Formula & Symmetry & System & Method & Result \\
\hline
Fe2Cr3O12 & P2_1/c & - & r2SCAN+U+rVV10 & volume 14 Å³/atom \\
rock-salt cesium hydride & - & (111) slab, terminated by a half-occupied layer of Cs, with H beneath, from the bulk band edges & r2SCAN+rVV10 & surface ionization energy 1.9 eV \\